Calculated properties

We ran r2SCAN+U+rVV10 on RbCu2HfCl8 [P-1] and found that its magnetic moment per formula unit is 0.00 μB. We ran DFT (r2SCAN) on HfIr12In3B2 [P-4m2] and found that its magnetic moment per formula unit is 0.00 μB. When Mn5Co2Ga [Pmn21] is calculated with DFT (r2SCAN), the magnetic moment per formula unit is 0.00 μB. We ran DFT (LDA) on CdNiO2 [Pmmm] and found that its magnetic moment per formula unit is 0.00 μB. When FePt2Ni [Cmmm] is calculated with DFT (PBE), the magnetic moment per formula unit is 0.00 μB. We ran DFT (r2SCAN) on Th2Zr3Si4 [P21/c] and found that its magnetic moment per formula unit is 0.00 μB. We ran DFT (r2SCAN) on CrMnZn2 [Pm] and found that its magnetic moment per formula unit is 0.00 μB. When Ba2HfNbO6 [Fm-3m] is calculated with DFT (PBEsol), the magnetic moment per formula unit is 0.00 μB.